formula; symmetry; functional; result
intermetallic TiVWCo9; R3m, no. 160; PET-OMat-S (machine-learned potential); conventional cell volume (hexagonal axes, 36 atoms) 406.8 Å³
PbSi4C3Ge2; P3m1; rVV10; "conventional cell volume 158.1 Å³; number of formula units Z 1"